{"compound": "Cs2ZnMnF6 (cesium zinc manganese fluoride)", "space_group": "Fm-3m", "method": "r2SCAN+U", "total spin moment [μB per formula unit]": 0.00}
{"compound": "NbW4TiC6 (niobium tungsten titanium carbide)", "space_group": "P-6m2", "method": "PBEsol", "total spin moment per formula unit [μB]": 0.49}
{"compound": "Na3LaO3 (sodium lanthanum oxide)", "space_group": "R-3", "method": "HSE06", "net moment [μB/formula unit]": 0.00}
{"compound": "CeFe2Rh13", "space_group": "R-3m", "method": "r2SCAN", "net moment per formula unit [μB]": 0.00}